Simulation summary

Calculations on GaBSb2 (P-4m2) with PET-OMAD-S (machine-learned potential) yield a conventional cell volume of 90.89 Å³, a number of formula units Z of 1 and a volume per atom of 22.72 Å³.
With AM05, we obtain for CaLa2Hg3 (P4/mmm) a conventional cell volume (Z = 1) of 160.0 Å³.
With DFT (r2SCAN), we obtain for CuMnS2 (R3m) a conventional cell volume (hexagonal axes, Z = 3) of 204.5 Å³.
Calculations on HfNbSn (I4mm) with DFT (LDA) yield a conventional cell volume of 116.9 Å³ and a number of formula units Z of 2.
With rev-vdW-DF2, we obtain for Nb2O2BrF5 (P-1) a conventional cell volume (20 atoms) of 362.2 Å³.
With revPBE+D3, we obtain for NiSO4 (Cmcm) (remark: D3 may have made this false) a conventional cell volume of 259.0 Å³ and a number of atoms in the cell of 24.
Calculations on PbFe12O19 (P63/mmc) with PBE0 yield a conventional cell volume of 690.6 Å³ and a number of formula units Z of 2.
With r2SCAN+D3(BJ), we obtain for Rh2ZnAl (P4/mmm) a conventional cell volume (4 atoms) of 52.02 Å³ and a volume per atom of 13.01 Å³.